Computed values

Compound, Symmetry, Case, Functional, Result
Ca2PtIrO6, C2/m, -, DFT-HSE06, computed band-gap energy 1.5 eV
Ag2SnTe3, Cmc21, -, r2SCAN+rVV10, pressure coefficient of the band gap dE_g/dP 28.2 meV/GPa; computed band gap volume deformation potential -1.21 eV; computed change in the smallest direct energy gap per unit volumetric strain -1.21 eV; modulus of hydrostatic compression 43.1 GPa
Na2C2O4 (sodium oxalate), P2_1/c, p-type carriers, HSE06+SOC, peak thermoelectric power factor per relaxation time at 300 K 25 ×10¹⁰ W/(m K² s)
Al4NiCuRh6, I4/mmm, -, DFT-PBEsol, formation enthalpy -0.7 eV/atom
KLaF4 (potassium lanthanum fluoride), I4_1/amd, -, DFT-r2SCAN, density ρ 4.13 g/cm³; decomposition energy ΔE_d (compound minus competing phases) 22 meV/atom; E_coh 5.39 eV/atom
WMnSr2O6, P2_1/c, -, DFT-HSE06, net magnetic moment μ 0.0 Bohr magnetons per atom
HfThO4, P2/c, -, DFT-r2SCAN, density ρ 9.67 g/cm³; E_coh 7.90 eV/atom
WMnO3F2, Cmcm, -, r2SCAN+U, V_zz(F) -6.25 ×10²¹ V/m²; asymmetry parameter of the electric field gradient at F 0.89